DFT results

formula; symmetry; case; functional; remark; result; experiment
AgNCO; P21/m, #11; Se replacing C, substitution level 1/8; DFT-LDA; doubtful: it includes the strain energy of another functional's geometry; energy of substitution 2.59 eV; -
HfSSe on WSSe; -; -; r2SCAN+rVV10; -; "binding energy Eb 15.87 meV Å⁻²; interfacial distance 3.522 Å; interface dipole energy 0.073 eV"; -
pseudobrookite iron(III) titanate; -; -; r2SCAN+U; -; "maximum sphere-projected spin moment 3.90 Bohr magnetons; stabilization energy of the best altermagnetic state over the best competing magnetic state -90 meV per magnetic atom"; -
GaIr2Ta2Sb; I-42d, #122; -; r²SCAN; -; "vibrational free energy at 50 K 29 meV per atom; vibrational free energy at 100 K 26 meV per atom; vibrational free energy at 200 K 7 meV per atom; vibrational free energy at 298 K -23 meV per atom; vibrational free energy at 600 K -158 meV per atom; vibrational free energy at 1000 K -396 meV per atom"; -
MoSbS4; P-1, #2; without spin polarization; r2SCAN+rVV10; -; enthalpy of formation -0.58 eV atom⁻¹; -
W3ScB4; Pmm2, #25; -; r²SCAN; -; "mean Bader charge on scandium atoms 1.51 e; mean Bader charge on tungsten atoms 0.68 e; mean Bader charge on boron atoms -0.89 e"; -
Ge2Bi2S5; P-3m1, #164; -; r2SCAN+rVV10; -; effective mass of electrons 0.23 m_0; -
SrAc2H4S2; I4/mmm; -; r²SCAN; -; "electron effective mass in the ab plane 0.69 m_0; c-axis electron effective mass 9.7 m_0"; -
tetragonal LaOF; P4/nmm; O on F's site; r2SCAN with HSE06 band edges; further charges may be stable; FWHM at room temperature of the luminescence from electron capture by a centre of charge 0 0.66 eV; -
ordered Sr0.5Ca0.5Ge2; Immm, #71; -; r²SCAN; -; "mean Bader charge on strontium atoms 1.37 e; mean Bader charge on calcium atoms 1.41 e; mean Bader charge on germanium atoms -0.70 e"; -
P4/mmm PdHg(110) on P4mm PbTiO3(100); -; -; r2SCAN+rVV10; this method failed a lab check: work of separation; work of interfacial separation 0.92 J m-2; -
SrRuRhSi2; I-4m2; -; HSE; doubtful: it includes the strain energy of another functional's geometry; enthalpy of formation -0.95 eV atom⁻¹; -
ZnAl2O4 spinel; Fd-3m; interstitial Zn; HSE; further charges may be stable; "zero-phonon transition energy for hole capture by the q = +1 defect 5.34 eV; structural relaxation energy after a defect of charge +1 captures a hole 1.28 eV; average phonon energy ⟨ħω⟩ for hole trapping at a defect of charge +1 77 meV; Huang–Rhys factor (lower bound) for hole capture in the +1 charge state 16.6; classical hole capture barrier (q = +1) 3.23 eV; emission peak energy for radiative hole capture in charge state +1 4.07 eV"; -
Ag2LaKSb2; P-3m1, #164; -; r2SCAN+rVV10; -; "electron effective mass in the ab plane 0.54 m_0; c-axis electron effective mass 0.87 m_0"; -
theta-CuAl2; I4/mcm; dilute Mn solute; r²SCAN; "it replaces Cu; with a chemical potential of -0.48 eV for the replaced atom"; enthalpy of dissolution of the solute from its elemental form -0.07 eV; -
lutetium sesquioxide; Ia-3, #206; Lu self-interstitial; HSE; further charges may be stable; "ε(+3/+2) − Ev 3.91 eV; Ec − ε(+3/+2) 1.45 eV; ε(+2/+1) − Ev 4.48 eV; Ec − ε(+2/+1) 0.87 eV; ε(+1/0) − Ev 5.32 eV; Ec − ε(+1/0) 0.04 eV"; -
FeOCl-type titanium nitride iodide; -; -; r2SCAN + spin-orbit coupling; The undoped crystal's own electrons and holes change the coefficient by 10 μV/K or more up to 10¹⁹ per cm³ at 300 K, up to 10²⁰ at 600 K and up to 10²⁰ at 900 K, and the second set's often at heavier doping and lower temperature too. Those values, of which some even have their sign reversed, hang on the gap, and on giving electrons and holes the same relaxation time. r2SCAN usually makes a gap too narrow. HSE06 gives these bands a gap of 0.47 eV; "intrinsic thermopower at room temperature -32 μV K⁻¹; intrinsic thermopower at 600 K -9 μV K⁻¹; intrinsic thermopower at 900 K 24 μV K⁻¹"; -
amorphous Hf54Si46 oxynitride with 50% N; -; -; r2SCAN+rVV10; "a learned potential made the glass; this method failed its lab check; its conductivities tend to be low"; "κAF(100 K) 0.313 W/(m·K); κAF(150 K) 0.441 W/(m·K); κAF(200 K) 0.545 W/(m·K); κAF(250 K) 0.626 W/(m·K); κAF(400 K) 0.774 W/(m·K); κAF(500 K) 0.826 W/(m·K)"; -
dhcp palladium; P63/mmc, #194; -1.6% uniaxial strain parallel to [11-20]; r²SCAN; -; lowest optical-branch frequency at the BZ center (negative for an imaginary mode) 43.91 1/cm; -
C14H20N2O; P-1, #2; -; r2SCAN+rVV10; -; VB1–VB2 splitting 0.02 eV; -
LaMgPd4Zn2; R-3m; -; r²SCAN; -; "ħω_p 4.71 eV; square root of the mean-square Fermi velocity 5.62 ×10⁵ m/s; ρ·λ 13.7 ×10⁻¹⁶ Ω m²; ħω_p,min 4.38 eV; largest principal plasma frequency 4.87 eV; resistivity scaling figure of merit ρλ for the best axis 12.9 ×10⁻¹⁶ Ω m²"; -
Ta3S4; P63/m; -; r²SCAN; -; maximum ρλ over the transport axes 149 ×10⁻¹⁶ Ω m²; -
Fe2K3O4; Fdd2, #43; -; r2SCAN+U; -; "phonon cutoff frequency 668 1/cm; ⟨ωph⟩ 257 1/cm; θD (from mean phonon frequency) 493 K; largest phonon band gap 103 1/cm; zero-point vibrational energy 47.8 meV per atom; isochoric specific heat capacity (298 K) 0.657 J g⁻¹ K⁻¹"; -
tetragonal Dy2O2Te(101) on top of hexagonal WSe2(0001), coincidence cell 2; -; -; r2SCAN+rVV10; -; "work of interfacial separation 0.499 J m-2; shortest nearest-neighbor distance across the interface 3.09 Å; interface dipole potential -0.700 eV"; -
24R-SiC; R3m; interstitial C; r2SCAN with HSE06 band edges; -; "ε(+2/+1) − Ev 0.99 eV; Ec − ε(+2/+1) 1.62 eV"; -
BaPtAs2O8; P-3, #147; -; r2SCAN + spin-orbit coupling; -; "valence-band spin splitting 0.00 meV; coefficient α of the SOC-induced valence-band spin splitting 0.00 eV Å; spin splitting of the conduction band 0.00 meV; coefficient α of the linear-in-k spin splitting in the conduction band 0.00 eV Å"; -
RbIrS2; R3m; -; r²SCAN; -; "lowest optical-branch frequency at the BZ center (negative for an imaginary mode) 78.37 1/cm; mean phonon thermal conductivity κph at a temperature of 300 K 15.04 W/(m·K); κL perpendicular to c at room temperature 20.53 W/(m·K); c-axis component of the lattice thermal conductivity tensor at room temperature 4.047 W/(m·K); mean phonon thermal conductivity κph at room temperature, excluding phonon-isotope scattering 15.67 W/(m·K)"; -
NbTiZr2; Fm-3m, #225; -; r²SCAN; -; "mean Zr Bader volume 19.5 Å^3; mean Ti Bader volume 16.3 Å^3; mean Nb Bader volume 28.2 Å^3"; -
Fe13Si2; P-1, #2; -; r²SCAN; -; "maximum local magnetic moment 2.75 Bohr magnetons; saturation magnetization 2.19 T; absolute value of the spin polarization at EF 30 %; energetic preference for ferromagnetism over the lowest-lying alternative ordering 55 meV per magnetic atom"; -
Cu2Ba3O5; Immm, #71; -; r²SCAN; -; "slope of Eg versus pressure 2.5 meV/GPa; calculated dE_g/d ln V -0.24 eV; calculated aV (lowest direct gap) -0.41 eV; logarithmic volume derivative of the magnetic moment 0.10; bulk modulus 97.3 GPa"; -
β-SnSe; Cmcm; -; HSE; -; calculated electronic band gap 0.48 eV; SnSe (layered orthorhombic, Pnma): band gap = 0.86 eV (298 K)
BaPo; Fm-3m; -; HSE06+D3; -; calculated electronic band gap 1.95 eV; -